First-principles data

- PtCu (P4/mmm): PET-OMat-S (machine-learned potential) cell volume V 27.63 Å³, number of formula units Z 1